Computed values

DFT (PBEsol) run on BeZn3SeTe3 [Cm, monoclinic], neutral Se-on-Te antisite defect (next to 4 Zn), 32-atom supercell, referenced to the pure elements finished: energy of formation = -0.61 eV
BEEF-vdW run on Ag4Br3I [I-42m], neutral Br-on-I antisite, 32-atom cell, from the pure elements finished: energy of formation = -0.15 eV
GAM run on ordered VMn2Ge0.5Si0.5 [P4/mmm, tetragonal], neutral vanadium-on-Ge antisite defect, 32-atom supercell, referenced to the pure elements (remark: doubtful: it includes the strain energy of another functional's geometry) finished: energy of formation = 0.65 eV
r2SCAN+SOC run on AuCu6Sn5 [P-6m2, hexagonal], neutral Cu interstitial, 36-atom supercell, referenced to the pure elements (remark: doubtful: it includes the strain energy of another functional's geometry) finished: energy of formation = -0.77 eV
DFT (PBEsol) run on SrSn2Te3 [P-3m1, trigonal], neutral O at an interstitial site, 24-atom supercell, referenced to the pure elements finished: energy of formation = -1.69 eV
r2SCAN meta-GGA run on CaMgIn [P31m, trigonal], neutral Ar at an interstitial site, 27-atom supercell, referenced to the pure elements finished: energy of formation = 3.62 eV
r2SCAN meta-GGA run on Ba2AgZn4Ga3 [P-4m2, tetragonal], neutral Zn-site vacancy, Wyckoff site 2g, x = 0, y = 0.5, z = 0.88, zinc-rich environment finished: energy of formation = 0.82 eV
BEEF-vdW run on ScNbGe [I4/mmm, tetragonal], neutral Ge-site vacancy, 30-atom supercell, referenced to the pure elements (remark: doubtful: it includes the strain energy of another functional's geometry) finished: energy of formation = 3.20 eV
HSE06 hybrid DFT run on Hf2Mo3Cr [R-3m], neutral Mo vacancy, 24-atom cell, from the pure elements (remark: doubtful: it includes the strain energy of another functional's geometry) finished: energy of formation = 4.18 eV
BLYP run on AuGeAs2 [I-42d, tetragonal], neutral Ge-site vacancy, 32-atom supercell, referenced to the pure elements (remark: doubtful: it includes the strain energy of another functional's geometry) finished: energy of formation = 0.78 eV
DFT (PBEsol) run on Mg3Sc3Rh2 [P-62m, hexagonal], neutral Sc-on-Mg antisite defect, 24-atom supercell, referenced to the pure elements finished: energy of formation = 0.23 eV
r2SCAN+rVV10+SOC run on Pb5SnS6 [C2/m], neutral Pb vacancy (site 3 of 3), 36-atom cell, from the pure elements (remark: doubtful: it includes the strain energy of another functional's geometry) finished: energy of formation = 1.67 eV